First-principles data

We ran r²SCAN+rVV10 on non-crystalline Si39Te61 (remark: a learned potential made the glass) and found that its vibrational entropy at 300 K is 4.70 k_B per atom and its zero-point vibrational energy (ZPVE) is 33.4 meV per atom.
We ran r2SCAN on Ti1 V1 W6 (space group P4/mmm) and found that its ΔE_hull is 19 meV per atom, its atomisation energy per atom is 7.22 eV/atom, its N(EF) is 0.51 per eV per atom, its γ_band is 9.60 mJ/(mol K²), its ρ_calc is 16.11 g cm⁻³ and its DFT+SOC formation energy is -0.058 eV/atom.
We ran r²SCAN+U on Cu1 Ni1 O4 Pt1 (space group Imma) and found that its ΔE_hull is 26 meV per atom, its N(EF) is 0.42 per eV per atom, its γ_band is 6.86 mJ/(mol K²), its ρ_calc is 8.32 g cm⁻³ and its DFT+SOC formation energy is -0.890 eV/atom.
We ran r²SCAN+rVV10 on non-crystalline Zr0.37La0.31Al0.25Nb0.07O1.755 (remark: a learned potential made the glass) and found that its vibrational entropy at 300 K is 2.37 k_B per atom and its zero-point vibrational energy (ZPVE) is 68.4 meV per atom.
When As1 Rh2 Si1 Sr1 (space group I4mm) is calculated with r2SCAN, the ΔE_hull is 50 meV per atom, the atomisation energy per atom is 4.99 eV/atom, the N(EF) is 0.53 per eV per atom, the γ_band is 6.25 mJ/(mol K²) and the ρ_calc is 7.12 g cm⁻³.
We ran a learned potential, harmonic, on a structure that the potential relaxed and DFT didn't on SrV2O4 (space group P21/c) (element: Sr) and found that its ω_upper/ω_lower of the lowest phonon gap (MLIP, 1 if none) is 1, its zero-point energy from a machine-learned potential is 66.4 meV per atom, its vibrational entropy at 298 K from a machine-learning potential is 120.4 J/(mol K), its centroid of the Sr partial VDOS from a machine-learned force field (MLFF) is 174 cm-1 and its MLIP-predicted per-axis RMS thermal displacement of Sr atoms at 298 K is 0.064 angstrom.
When Ge3 Pt4 Si1 Y2 (space group P-4m2) is calculated with r2SCAN, the ΔE_hull is 20 meV per atom, the atomisation energy per atom is 5.71 eV/atom, the N(EF) is 0.46 per eV per atom, the γ_band is 10.8 mJ/(mol K²), the ρ_calc is 11.04 g cm⁻³ and the DFT+SOC formation energy is -0.969 eV/atom.
We ran r2SCAN on Bi6RuO12 (space group P-1) and found that its heat capacity at 50 K and constant volume is 110 J/(mol K), its heat capacity at 100 K and constant volume is 220 J/(mol K), its heat capacity at 200 K and constant volume is 348 J/(mol K), its heat capacity at 298 K and constant volume is 405 J/(mol K), its heat capacity at 600 K and constant volume is 454 J/(mol K) and its heat capacity at 1000 K and constant volume is 466 J/(mol K).